DFT results

Gd1 O4 V2 (space group C2) | r2SCAN+U | valence-band separation E_v1 − E_v2 within the VBM spin channel: 0.00 eV
In2 Mn1 O6 Tl1 (space group P1) | r2SCAN+U | valence-band separation E_v1 − E_v2 within the VBM spin channel: 0.93 eV
Br5 Cl1 V2 (space group P1) | r2SCAN+U+rVV10 | valence-band separation E_v1 − E_v2 within the VBM spin channel: 0.02 eV
F2 Gd2 O1 Se1 (space group P6₃/m) | r²SCAN | valence-band separation E_v1 − E_v2 within the VBM spin channel: 0.00 eV
Li1 Mo1 O4 Si1 (space group Cmcm) | r2SCAN+U | valence-band separation E_v1 − E_v2 within the VBM spin channel: 0.02 eV
CrFeRuSi (space group F-43m) | r²SCAN | valence-band separation E_v1 − E_v2 within the VBM spin channel: 0.00 eV
Br6 In1 Li1 Pa1 (space group P3̄1c) | r2SCAN+rVV10 | valence-band separation E_v1 − E_v2 within the VBM spin channel: 0.00 eV | energy separation between the spin-up and spin-down valence-band maxima: 0.84 eV
Ir1 K5 O6 (space group C2/m) | r²SCAN | valence-band separation E_v1 − E_v2 within the VBM spin channel: 0.00 eV